Computed values

Q: What does HSE06 + spin-orbit coupling give for conduction electrons in LiNbO3-type TiMgO3 (R3c, #161)?
A: The absolute Seebeck coefficient S(T = 600 K) at doping level N = 1e+18 cm⁻³ is -841 uV/K, the absolute Seebeck coefficient S(T = 600 K) at doping level N = 1e+19 cm⁻³ is -642 uV/K, the absolute Seebeck coefficient S(T = 600 K) at doping level N = 1e+20 cm⁻³ is -444 uV/K and the absolute Seebeck coefficient S(T = 600 K) at doping level N = 1e+21 cm⁻³ is -248 uV/K.

Task: estimate the r2SCAN+rVV10 result for P63/mmc NiAs(10-10) on Fm-3m Cu(100), fit 3.
Answer: work per unit area to separate the interface into two free surfaces 2.28 J/m^2, minimum interfacial distance 2.21 Å and Φ(NiAs) − Φ(Cu) 0.447 eV